Simulation summary

[r2SCAN+rVV10] molybdomenite (lead selenite): first-neighbor distance r(Se–O) = 1.69 Å, first-neighbor distance r(Pb–O) = 2.50 Å
[r2SCAN+U] Na2Cu2Si4O11 (No. 2): first-neighbor distance r(Si–O) = 1.59 Å, first-neighbor distance r(Cu–O) = 1.92 Å, first-neighbor distance r(Na–O) = 2.29 Å